Ba3ZrHf2O9 in P4/mmm by r²SCAN -> volume of the conventional unit cell (Z = 1) 218.7 Å³, volume per atom 14.58 Å³
orthorhombic HfVWSi₆ in No. 42 by r²SCAN -> cell volume V 504.3 Å³, number of atoms in the cell 36
Pb4SnS4Te in R3m by PET-OMAD-S (machine-learned potential) -> volume of the unit cell (hexagonal axes) 801.7 Å³, number of formula units Z 3, volume per atom 26.72 Å³
trigonal CaBeSbH in No. 156 by PET-OMat-S (machine-learned potential) -> unit cell volume 69.78 Å³, number of atoms in the cell 4
IrCuPt4 in I422 by r²SCAN -> unit cell volume (Z = 2) 182.9 Å³
tetragonal KFeSiO₄ in No. 82 by r2SCAN+U -> unit-cell volume 229.9 Å³, number of atoms in the cell 14, volume per atom 16.42 Å³
tetragonal AGS by HSE06 -> unit cell volume (16 atoms) 348.3 Å³
tetragonal TiTaCN in No. 123 by PET-OMAD-S (machine-learned potential) -> unit cell volume (Z = 1) 40.85 Å³
orthorhombic thiophosphoryl trifluoride in No. 31 by r2SCAN+D3(BJ) (remark: doubtful: two programs disagree under rVV10) -> conventional cell volume 183.2 Å³, number of formula units Z 2
tetragonal CsFe₂Sb₂ in No. 139 by PBEsol -> volume of the unit cell 240.2 Å³, number of formula units Z 2
orthorhombic InGa₃AlSb₅ in No. 44 by PET-OMat-S (machine-learned potential) -> volume of the conventional unit cell 626.1 Å³, number of formula units Z 2
CsCl-type TiCo by AM05 -> volume of the conventional unit cell 25.18 Å³, number of formula units Z 1
AgAl3 in Pmmm by EAM (force field) -> unit cell volume 66.69 Å³, number of atoms in the cell 4
orthorhombic CsNaMg₂AsP in No. 44 by PBEsol+D3(BJ) -> unit cell volume 614.9 Å³, number of formula units Z 4
orthorhombic TiSeS in No. 62 by r2SCAN+rVV10 -> cell volume 254.6 Å³, number of formula units Z 4
ScTiTaWC4 in R3m by PBEsol -> volume of the unit cell (hexagonal axes, Z = 3) 256.3 Å³